DFT results

| Crystal | Space group | Theory | Unscreened free-carrier plasma energy ħω_p [eV] | Minimum unscreened plasma energy over polarizations [eV] | First (lowest) plasmon energy [eV] | Localised surface plasmon Q factor (−ε1/ε2) for 633 nm light | Solar-weighted absorptance of an optically thick sample [%] | Visible light transmittance of a 10 nm film [%] |
|---|---|---|---|---|---|---|---|---|
| Cu4La3 | Cmcm | DFT-r2SCAN | 2.86 | 2.80 | 11.34 | 0.65 | 34 | 27 |